Computed values

PBEsol+DMFT gives Ti3TaN (space group Pm-3m) a Sommerfeld coefficient of 7.325 mJ/(mol K²).
r2SCAN+rVV10 predicts that BiInLa4O (space group Cmcm) has a ΔE_hull of 81 meV per atom, a cohesive energy Ec of 5.02 eV/atom, a DOS at EF of 0.70 per eV per atom, an unenhanced Sommerfeld coefficient γ of 11.48 mJ/(mol K²), a mass density of 7.12 g cm⁻³ and a formation energy E_f calculated with spin–orbit coupling (SOC) of -1.448 eV/atom.